First-principles data

## La₃In₄Ge (lanthanum indium germanide) (space group #140)
r2SCAN+rVV10 results
cell volume per atom: 28.2 Å³ per atom

## Y-Ti-Pt compound YTiPt₆ (space group #123)
r2SCAN results
cell length a: 4.013 Å
c-axis length: 7.999 Å
density: 16.85 g cm⁻³
average nearest-neighbor distance ⟨d_NN⟩: 2.766 Å
shortest center-to-vertex distance in the Y coordination polyhedron: 2.838 Å
d_max from Y to its first coordination shell: 2.927 Å

## Sr₆In₂O (strontium indium oxide) (space group #225)
PBEsol results
formation enthalpy: -0.81 eV/atom

## AgSbS (space group Pnma)
r2SCAN+rVV10 results
principal EFG component V_zz at the Ag site: 7.97 ×10²¹ V/m²
Ag-site field-gradient asymmetry parameter: 0.17
principal EFG component V_zz at the Sb site: 21.3 ×10²¹ V/m²
Sb-site field-gradient asymmetry parameter: 0.92
modulus of the antimony nuclear quadrupole coupling e²Qq/h: 280 MHz
position of the highest-frequency peak in the antimony NQR spectrum: 75.1 MHz

## Gd₃ZrO (gadolinium zirconium oxide) (space group #115)
HSE12s results
cell volume per atom: 24.1 Å³ per atom

## CdAlSbTe (space group #160)
strained cells' levels (r2SCAN, without spin-orbit coupling) results
electron deformation potential: 6.8 eV

## Be₃Pt–amorphous HfO₂ interface
r2SCAN with HSE06 band edges results
remark: a learned potential made the glass; doubtful
p-type Schottky barrier height: 4.18 eV

## La₂Pd₄InAs₃ (lanthanum palladium indium arsenide) (space group #115)
r2SCAN results
orbital-resolved DOS at E_F for As 4p (eV⁻¹ per As atom): 0.36

## orthorhombic antiperovskite Ca₃SiO (space group #62), Tm substituting for Ca, 4c site (-0.0, 0.25, 0.04), most favorable growth conditions for this defect
r2SCAN with HSE06 band edges results
remark: further charges may be stable
defect formation energy with E_F halfway between the VBM and CBM: 0.19 eV

## Tm2NiSn6 (space group Cmmm)
r2SCAN results
orbital-resolved DOS at E_F for Tm 5d (eV⁻¹ per Tm atom): 0.44
orbital-resolved DOS at E_F for Ni 3d (eV⁻¹ per Ni atom): 0.24
orbital-resolved DOS at E_F for Sn 5s (eV⁻¹ per Sn atom): 0.033
orbital-resolved DOS at E_F for Sn 5p (eV⁻¹ per Sn atom): 0.23

## Tm6PuO12 (space group R-3)
r2SCAN shifted to the HSE06 gap results
long-wavelength limit of the optical refractive index n_∞: 2.01
clamped-ion dielectric permittivity ε(∞): 4.03
optical constant n at 589 nm: 2.06
long-wavelength Δn: 0.061
birefringence at 589 nm: 0.068
threshold energy for direct absorption of 1 per micrometer: 3.49 eV

## BiAlS₃ (bismuth aluminum sulfide) (space group #14)
r2SCAN+rVV10 results
C44: 27.2 GPa
C55: 15.4 GPa
C66: 22.3 GPa
C15: 6.9 GPa
C25: -3.0 GPa
C35: -3.9 GPa

## LaPd4Cu2Al (space group R-3m)
r2SCAN results
formation enthalpy: -0.56 eV/atom

## Ag2(BF4)F2 (space group Pmc21)
r2SCAN results
orbital-resolved DOS at E_F for Ag 4d (eV⁻¹ per Ag atom): 0.64
orbital-resolved DOS at E_F for B 2p (eV⁻¹ per B atom): 0.002
orbital-resolved DOS at E_F for F 2p (eV⁻¹ per F atom): 0.097

## WRu2Ni3Al4 (space group P4mm), +1% uniaxial strain along [110]
PET-OMat-S (machine-learned potential) results
cell volume per atom: 13.0 Å³ per atom

## Ir-Sn compound Ir₅Sn₇ (space group #107)
r2SCAN results
modulus of rigidity (G): 67.9 GPa
Young's modulus (Y): 178 GPa
negative ratio of transverse to axial strain: 0.31
density: 12.4 g cm⁻³
bulk modulus B: 155 GPa
universal elastic anisotropy (A_U): 0.24

## Sr₂ZnAsP (space group #36), mobile holes (h⁺)
r2SCAN + SOC results
maximum S²σ/τ at 300 K for abs(S) ≥ 100 μV/K: 3.4 ×10¹⁰ W/(m K² s)
maximum S²σ/τ at 600 K for abs(S) ≥ 100 μV/K: 16 ×10¹⁰ W/(m K² s)

## PdPt7Ge2Bi2 (space group I4/mmm)
r2SCAN results
imaginary dielectric function ε_2 (interband only) at 0.5 eV: 96
imaginary dielectric function ε_2 (interband only) at 0.75 eV: 60
imaginary dielectric function ε_2 (interband only) at 1 eV: 49
imaginary dielectric function ε_2 (interband only) at 1.25 eV: 41
imaginary dielectric function ε_2 (interband only) at 1.5 eV: 32
imaginary dielectric function ε_2 (interband only) at 2 eV: 19

## BiPtSe (bismuth platinum selenide) (space group #198)
r2SCAN results
DOS at the Fermi level (SOC included): 0.50 per eV per atom

## FeIrPt6 (space group I4/mmm)
PBEsol results
remark: without LO-TO splitting
highest-frequency Γ mode without LO–TO splitting: 225 cm⁻¹

## CaAl2As2O7 (space group R32)
r2SCAN results
C11: 154 GPa
C12: 74.5 GPa
C13: 29.9 GPa
C33: 120 GPa
C44: 16.2 GPa
C14: 4.2 GPa

## YPt2B2C (space group I4/mmm)
r2SCAN results
remark: metallic, and in good metals electrons carry most of the heat
electronic thermal conductivity LσT at 300 K (Wiedemann–Franz): 16 W/mK
K/G: 2.42
longitudinal elastic wave velocity (v_l): 5.51 km s⁻¹
S-wave velocity V_S: 2.84 km s⁻¹
mean sound velocity v_m: 3.18 km s⁻¹
characteristic Debye temperature Θ: 405 K
amorphous limit of the lattice thermal conductivity: 1.1 W/mK

## LaY(PO4)2 (space group P-3m1)
r2SCAN shifted to the HSE06 gap results
long-wavelength limit of the optical refractive index n_∞: 1.68
clamped-ion dielectric permittivity ε(∞): 2.82
optical constant n at 589 nm: 1.70
long-wavelength Δn: 0.042
birefringence at 589 nm: 0.042
Abbe number V_d: 59

## SrZnC₂O₆ (space group #148)
r2SCAN results
formation enthalpy: -2.02 eV/atom

## BiSn₃Te₄ (bismuth tin telluride) (space group #166)
r2SCAN+rVV10 results
nearest-neighbour Sn–Te distance: 3.15 Å
nearest-neighbour Bi–Te distance: 3.18 Å

## α-phosphorus(V) nitride (space group #15), C substituting for N, Wyckoff position 8f (0.14, 0.36, 0.9), chemical potentials set by the host's decomposition products
r2SCAN with HSE06 band edges results
defect formation energy ΔH_D,q (q = +1, E_F = E_V): 1.82 eV
defect formation energy ΔH_D,q (q = 0, E_F = E_V): 2.01 eV
defect formation energy ΔH_D,q (q = -1, E_F = E_V): 3.63 eV

## C₂₅H₃₂N₂O₇ (space group #1)
r2SCAN+rVV10 results
energy above hull (E_hull): 208 meV per atom
cohesive energy per atom: 4.74 eV/atom
density: 1.36 g cm⁻³

## La3BO3N2 (space group Pnma), B vacancy
r2SCAN with HSE06 band edges results
ZPL position for hole capture by a center of charge +1: 1.13 eV
classical activation barrier to radiationless hole capture at a centre of charge +1: 0.02 eV

## CsGd2Cu3S5 (space group Cmcm)
r2SCAN results
energy above hull (E_hull): 6 meV per atom
cohesive energy per atom: 4.62 eV/atom
density: 5.56 g cm⁻³

## Cu2HgSiS4 (space group I-42m), holes
HSE06 + SOC results
S at carrier concentration 1e+18 cm⁻³ and T = 900 K: 786 μV K⁻¹
S at carrier concentration 1e+19 cm⁻³ and T = 900 K: 588 μV K⁻¹
S at carrier concentration 1e+20 cm⁻³ and T = 900 K: 391 μV K⁻¹
S at carrier concentration 1e+21 cm⁻³ and T = 900 K: 205 μV K⁻¹

## L10 MnPt (101) on an orthorhombic MgTi₂O₅ (110) substrate
r2SCAN+rVV10 results
remark: this method failed a lab check: work of separation
ideal work of separation: 1.02 J m-2

## Pr-Ru-Al compound PrRu₂Al₁₀ (space group #63)
r2SCAN results
bare plasma frequency ω_pl: 2.20 eV
RMS Fermi velocity: 3.77 ×10⁵ m/s
ρλ: 41.8 ×10⁻¹⁶ Ω m²
minimum unscreened plasma frequency: 2.04 eV
ω_p,max: 2.28 eV
ρλ along the most favorable axis: 38.8 ×10⁻¹⁶ Ω m²